DFT (r2SCAN) run on CuAl2Cr3S8 [R3m] (remark: without LO-TO splitting) finished: top zone-centre optical mode = 427 cm⁻¹
DFT (r2SCAN) run on Ca2Ta2O6F [Fd-3m] finished: transport spin polarization (negative if minority spins dominate) = 37 %, minimum directional plasma frequency = 0.50 eV, highest Drude plasma frequency along any direction = 0.50 eV, ρλ product = 219.3 10⁻¹⁶ Ω m², best-axis ρλ product = 219.3 10⁻¹⁶ Ω m², resistivity scaling figure of merit ρ_0 × λ (worst axis) = 219.3 10⁻¹⁶ Ω m²
r²SCAN+U run on Co3MgP8O24 [C2] finished: elastic stiffness C44 = 66.6 GPa, elastic stiffness C55 = 41.8 GPa, elastic stiffness C66 = 43.7 GPa, elastic stiffness C15 = 3.4 GPa, elastic stiffness C25 = -4.9 GPa, elastic stiffness C35 = 0.9 GPa
r²SCAN+SOC run on AlF3 [Pm-3m], holes finished: absolute Seebeck coefficient S(T = 900 K) at doping level N = 1e+18 cm⁻³ = 895 μV K⁻¹, absolute Seebeck coefficient S(T = 900 K) at doping level N = 1e+19 cm⁻³ = 697 μV K⁻¹, absolute Seebeck coefficient S(T = 900 K) at doping level N = 1e+20 cm⁻³ = 499 μV K⁻¹, absolute Seebeck coefficient S(T = 900 K) at doping level N = 1e+21 cm⁻³ = 301 μV K⁻¹
DFT (r2SCAN) run on perovskite barium hafnium sulfide finished: highest polar LO phonon frequency = 384 cm⁻¹
DFT (r2SCAN) run on Zn4PtLa2Ge3 [P-4m2] finished: density of states at the Fermi level with spin-orbit coupling = 0.34 per eV per atom
DFT (r2SCAN) run on ordered ZnGe0.5Si0.5N2 [I-4] finished: energy above hull (E_hull) = 9 meV atom⁻¹, E_coh per atom = 4.47 eV atom⁻¹, theoretical density = 5.55 g cm⁻³
DFT (r2SCAN) run on Y2Cu3Sn6 [I4mm] finished: Y 4d PDOS at E_F (states/eV/Y atom) = 0.42, Cu 3d PDOS at E_F (states/eV/Cu atom) = 0.078, Sn 5s PDOS at E_F (states/eV/Sn atom) = 0.039, Sn 5p PDOS at E_F (states/eV/Sn atom) = 0.27
DD-r²SCANH run on lanthanum yttriate [Imma] finished: calculated E_gap = 6.08 eV
DFT (r2SCAN) run on PdLa3Si3 [C2/m] finished: 5d orbital population per La atom (occupied states) = 2.1, normalized first moment of the occupied La 5d projected density of states about E_F = -2.15 eV, 4f orbital population per La atom (occupied states) = 0.2, normalized first moment of the occupied La 4f projected density of states about E_F = -1.72 eV, 4d orbital population per Pd atom (occupied states) = 9.2, normalized first moment of the occupied Pd 4d projected density of states about E_F = -3.47 eV
DFT (r2SCAN) run on Na2Mg5(PO4)4 [P-1] finished: principal component of the electric field gradient at the sodium site = -0.71 ×10²¹ V/m², sodium electric field gradient (EFG) asymmetry parameter = 0.84, modulus of the sodium nuclear quadrupole coupling e²Qq/h = 1.78 MHz, highest nuclear quadrupole resonance frequency of sodium = 0.989 MHz
r²SCAN+rVV10 run on MgGeAs2 (001)/MgSiAs2 (001) junction, coincidence cell 2 finished: work of separation (WoS) = 2.44 J/m2, shortest interatomic distance across the interface = 2.35 Å
DFT (r2SCAN) run on TmPdIn [P-62m] finished: 5p orbital population per In atom (occupied states) = 2.3, normalized first moment of the occupied In 5p projected density of states about E_F = -2.50 eV
DFT (r2SCAN) run on Ta3W2Mo [P4/mmm] finished: principal component of the electric field gradient at the tungsten site = 0.42 ×10²¹ V/m², tungsten electric field gradient (EFG) asymmetry parameter = 0.00, principal component of the electric field gradient at the molybdenum site = -0.51 ×10²¹ V/m², molybdenum electric field gradient (EFG) asymmetry parameter = 0.00, modulus of the molybdenum nuclear quadrupole coupling e²Qq/h = 0.273 MHz, highest nuclear quadrupole resonance frequency of molybdenum = 0.082 MHz
DFT (r2SCAN) run on PuSc2MnO8 [Cmmm] finished: electron effective mass m* = 1.60 m0
r²SCAN+rVV10 run on Ga2HgS2 [R-3m] finished: average volume per atom = 23.6 Å³ per atom
DFT (r2SCAN) run on ordered K0.5Na0.5OH [I4/mcm] finished: shortest O–H bond length = 0.96 Å, shortest Na–O bond length = 2.27 Å, shortest K–O bond length = 2.94 Å
HSE06+SOC run on copper monoiodide [P-3m1], holes in the valence band finished: absolute Seebeck coefficient S(T = 600 K) at doping level N = 1e+18 cm⁻³ = 558 μV K⁻¹, absolute Seebeck coefficient S(T = 600 K) at doping level N = 1e+19 cm⁻³ = 362 μV K⁻¹, absolute Seebeck coefficient S(T = 600 K) at doping level N = 1e+20 cm⁻³ = 184 μV K⁻¹, absolute Seebeck coefficient S(T = 600 K) at doping level N = 1e+21 cm⁻³ = 81 μV K⁻¹
r²SCAN+rVV10 run on PtMgTe [F-43m] finished: average volume per atom = 21.1 Å³ per atom
DFT (r2SCAN) run on stannite CZGeSe, +2% [110] uniaxial strain finished: strain-induced change in total energy = 2.172 meV atom⁻¹, longitudinal stress in uniaxial tension (+) or compression (−) = 1.584 GPa
DFT (r2SCAN) run on Au3Pd2Ti [P21/m] finished: Fermi-level density of states = 0.45 per eV per atom
DFT (r2SCAN) run on Sc4GePSe2 [P2/m] finished: plasma frequency = 3.70 eV, v_F,rms = 6.43 ×10⁵ m/s, ρ_0 × λ = 23.3 ×10⁻¹⁶ Ω m², lowest plasma frequency ω_p = 3.47 eV, largest intraband plasma frequency = 3.85 eV, electrical resistivity times electron mean free path (ρ·λ) for transport along the best axis = 21.8 ×10⁻¹⁶ Ω m²
r²SCAN+rVV10 shifted to the HSE06 gap run on ordered NaGaTe0.5Se1.5 [C2] finished: RI (long-wavelength limit) = 2.36, electronic contribution to the dielectric constant = 5.56, refractive index at 589 nm = 2.53, birefringence Δn at long wavelengths = 0.110, birefringence at 589 nm = 0.117, direct absorption edge (α = 1 μm⁻¹) = 2.84 eV
r²SCAN+rVV10 run on Ca2NiIr [R3m] finished: principal component of the electric field gradient at the nickel site = -4.76 ×10²¹ V/m², nickel electric field gradient (EFG) asymmetry parameter = 0.00, modulus of the nickel nuclear quadrupole coupling e²Qq/h = 18.6 MHz, highest nuclear quadrupole resonance frequency of nickel = 9.31 MHz
DFT (r2SCAN) run on AgPd3 [Cmmm] finished: net spin moment = 0.12 μB/atom
r²SCAN+U run on CrMnSr2O6 [P4/mmm] finished: ε_2^inter(3 eV) = 6.9, ε_2^inter(5 eV) = 3.9
DFT (r2SCAN) run on RaSrCu3AmO7 [Pmm2] finished: shortest Cu–O bond length = 1.84 Å, shortest Am–O bond length = 2.39 Å, shortest Sr–O bond length = 2.68 Å, shortest Ra–O bond length = 2.75 Å
DFT (r2SCAN) run on gallium(III) antimonide, Hf interstitial migration, 2+ charge state, unpaired electrons: 2 (remark: If the spin changes on the way, to 0 unpaired electrons, the barrier in r2SCAN could be as low as 1.38 eV) finished: 3D migration energy barrier E_m = 1.60 eV
DFT (r2SCAN) run on Dy6Ni2Ga [Immm] finished: bulk elastic modulus = 62 GPa
r²SCAN+rVV10 run on MgTlNaBr4 [P21/m] finished: 6s orbital population per Tl atom (occupied states) = 2.0, barycentre of the filled part of the Tl 6s band referenced to the valence band edge E_v = -3.23 eV, 6p orbital population per Tl atom (occupied states) = 0.8, 4p orbital population per Br atom (occupied states) = 5.6, barycentre of the filled part of the Br 4p band referenced to the valence band edge E_v = -1.37 eV
DFT (r2SCAN) run on Fe2ScGeC [Cmcm] finished: net spin moment = 0.00 μB/atom
HSE06+SOC run on GeSb4S7 [P21/m] finished: conductivity-to-relaxation-time ratio (undoped, most conductive direction, 900 K) = 0.00087 ×10¹⁸ per Ω m s, undoped electrical conductivity over relaxation time along the second principal axis at 900 K = 0.00017 ×10¹⁸ per Ω m s, σ_3/τ (undoped, 900 K) = 5.1e-05 ×10¹⁸ per Ω m s